Task: estimate the HSE06 hybrid DFT result for the random-alloy phase of Sn(Se0.8705Te0.1295)2 (space group P-3m1, no. 164).
Answer: calculated fundamental gap including spin–orbit effects 0.90 eV

Q: What does r2SCAN meta-GGA give for NiCr5S8 (space group P-1, no. 2)?
A: The saturation magnetisation μ_0M_s is 0.70 T and the spin polarization at the Fermi level is 100 %.

Q: What does r2SCAN meta-GGA give for La2In3Sn3 (space group Pmmm, no. 47)?
A: The NN La–Sn separation is 3.34 Å, the NN In–Sn separation is 3.35 Å and the first-neighbor distance r(In–In) is 3.36 Å.

Q: What does r2SCAN meta-GGA give for MgVRhIr (space group P4mm, no. 99)?
A: The Curie temperature TC is 159 K, the mean-field ordering temperature is 365 K, the asymptotic Curie temperature is 365 K and the magnon bandwidth is 371 meV.